Calculated properties

We ran r2SCAN+rVV10 on Co2Ag3Al3 (P4/mmm) (remark: doubtful) and found that its orbital moment of the most magnetic element is 0.038 μB.